| formula | space group | method | result |
|---|---|---|---|
| HfIr3B2 | P6/mmm | DFT-PBE | unit cell volume 78.24 Å³; number of formula units Z 1 |
| TiSnF6 | Fm-3m | DFT-r2SCAN | conventional cell volume (Z = 4) 619.2 Å³ |
| Ba8IrPdAu2 | P2/m | DFT-r2SCAN | volume of the unit cell (12 atoms) 550.8 Å³ |
| zinc-blende GaBi | - | SCAN | cell volume V 251.8 Å³; number of formula units Z 4 |
| C8H6Br4 | P-1 | DFT (LDA) | unit cell volume 236.5 Å³; number of atoms in the cell 18 |
| Sc2Hf8Sn2N9 | P4/mmm | DFT-r2SCAN | unit-cell volume (21 atoms) 293.2 Å³; volume per atom 13.96 Å³ |
| IrCuIn4 | I4/mcm | DFT-r2SCAN | cell volume 480.5 Å³; number of atoms in the cell 24; volume per atom 20.02 Å³ |
| Cs8O3Cl2 | C2/m | r2SCAN+rVV10 | volume of the unit cell (Z = 2) 981.8 Å³ |